First-principles data

[r2SCAN] C-type Yb2Si2O7, temp. 300 K: median MFP of heat-carrying phonons = 54 nm, median heat-carrier speed = 3.0 km/s, thermal-conductivity-weighted median phonon lifetime = 14 ps
[r2SCAN+rVV10 with HSE06 band edges] MoO3-II (P21/m), Ni on Mo's site: E(2-/3-) - E_VBM = 3.12 eV, E_CBM - E(2-/3-) = 0.17 eV
[HSE06] ZnSiPBi (I212121, no. 24): computed Eg^dir = 0.545 eV, harmonic mean of the directional hole effective masses = 0.114 m_0
[HSE06] ScBiSr2O6 (P21/c, no. 14), Sc-site Mg: E(2+/1+) - E_VBM = 0.70 eV, E_CBM - E(2+/1+) = 3.01 eV, E(1+/1-) - E_VBM = 0.95 eV, E_CBM - E(1+/1-) = 2.75 eV